Calculated properties

antiperovskite Sr$_{3}$SnO in Pm$\bar{3}$m / PBE+D3(BJ) / unit cell volume (Z = 1): 134.0 Å³
tetragonal SiGe$_{7}$ in P$\bar{4}$m2 / PET-OMat-S (machine-learned potential) / unit cell volume: 187.4 Å³ / number of formula units Z: 1
rhombohedral Te$_{2}$Se in R3m / MACE-MPA-0+D3(BJ) (machine-learned potential) / volume of the unit cell (hexagonal axes, 9 atoms): 262.9 Å³
NaCl-type zinc monoselenide / r2SCAN+D3(BJ) / unit cell volume (8 atoms): 147.4 Å³ / volume per atom: 18.43 Å³
tetragonal TiNbSi$_{2}$As$_{2}$ in P4mm / DFT (r2SCAN) / unit cell volume: 95.58 Å³ / number of formula units Z: 1
tetragonal W$_{3}$Ti$_{2}$ in I4/mmm / DFT (PBEsol) / conventional cell volume (Z = 2): 158.1 Å³ / volume per atom: 15.81 Å³
rhombohedral Ge$_{2}$P$_{2}$Se$_{6}$ in R$\bar{3}$ / HSE06+D3 / unit cell volume (hexagonal axes, 30 atoms): 711.3 Å³
Se7S in I4/mmm / DFT (PBE) / cell volume: 352.5 Å³ / number of atoms in the cell: 16 / volume per atom: 22.03 Å³
hexagonal ZrPtSn in P6$_{3}$mc / DFT (PBE) / unit cell volume: 124.8 Å³ / number of atoms in the cell: 6
triclinic Hf$_{2}$ZrSnSeS$_{7}$ in P1 / r2SCAN+rVV10 / conventional cell volume: 282.5 Å³ / number of formula units Z: 1 / volume per atom: 23.54 Å³
hexagonal MoPN in P6$_{3}$mc / DFT (r2SCAN) / conventional cell volume: 73.74 Å³ / number of formula units Z: 2
tetragonal Ti$_{5}$MnRh$_{4}$ in P4/mmm / HSE03 / unit-cell volume: 142.9 Å³ / number of atoms in the cell: 10
monoclinic Li$_{2}$CaBr$_{4}$ in C2/m / r2SCAN+rVV10 / volume of the conventional unit cell (Z = 2): 386.8 Å³ / volume per atom: 27.63 Å³
monoclinic BaBrO$_{2}$(ClO$_{2}$) in Cm / DFT (r2SCAN) / volume of the unit cell (14 atoms): 267.0 Å³
Ni5GeSi in P4/mmm / TM / unit cell volume (7 atoms): 79.73 Å³
cubic Pd$_{7}$Zn in Fm$\bar{3}$m / DFT (r2SCAN) / cell volume (Z = 4): 470.4 Å³
orthorhombic RuAl$_{2}$ in Fddd / DFT (PBEsol) / volume of the conventional unit cell: 328.9 Å³ / number of formula units Z: 8
Mg2Nb3W5 in P21/m / DFT (r2SCAN) / conventional cell volume: 692.8 Å³ / number of atoms in the cell: 40
tetragonal WNi$_{3}$In$_{2}$ in P4/mmm / AM05 / volume of the unit cell (Z = 1): 84.47 Å³ / volume per atom: 14.08 Å³
orthorhombic Mn$_{2}$ClI$_{5}$ in Amm2 / rev-vdW-DF2 / unit-cell volume: 515.1 Å³ / number of formula units Z: 2
MnP-type NiSi in Pnma / DFT-LDA / unit-cell volume: 92.08 Å³ / number of atoms in the cell: 8
orthorhombic La$_{3}$Ga$_{2}$Al$_{9}$ in Immm / DFT (r2SCAN) / unit-cell volume (Z = 2): 587.4 Å³
MgTi$_{2}$O$_{4}$ spinel in Fd$\bar{3}$m / SCAN / volume of the conventional unit cell: 602.2 Å³ / number of atoms in the cell: 56
tetragonal ScTiP$_{2}$ in P4/mmm / r2SCAN+SOC / unit cell volume: 68.05 Å³ / number of formula units Z: 1 / volume per atom: 17.01 Å³
orthorhombic Sr$_{2}$ScNbO$_{6}$ in Amm2 / MACE-MPA-0 (machine-learned potential) / unit cell volume: 279.0 Å³ / number of formula units Z: 2
Cu2Al2S2TeSe in Pm / DFT (r2SCAN) / unit cell volume (16 atoms): 340.4 Å³
orthorhombic ZrNF (zirconium nitride fluoride) in Pmmn / optB86b-vdW / volume of the unit cell: 77.82 Å³ / number of formula units Z: 2 / volume per atom: 12.97 Å³
monoclinic Mg$_{2}$MnSbO$_{6}$ in P2$_{1}$/m / r2SCAN+U / unit cell volume: 208.2 Å³ / number of atoms in the cell: 20
TiNbO4 in Cmmm / DFT (r2SCAN) / volume of the unit cell (12 atoms): 133.3 Å³
Mg2Cd5STe6 in Cm / DFT (PBEsol) / conventional cell volume: 906.3 Å³ / number of formula units Z: 2 / volume per atom: 32.37 Å³
L12 Zr$_{3}$Al / HSE06+D3 / unit cell volume (4 atoms): 78.76 Å³
tetragonal MgIn$_{2}$GeN$_{4}$ in I$\bar{4}$2m / TM / volume of the unit cell: 217.7 Å³ / number of formula units Z: 2 / volume per atom: 13.61 Å³